tetragonal diplatinum silicide (space group #139) was studied in r²SCAN+SOC, where its unit-cell volume (6 atoms) equals 92.45 Å³.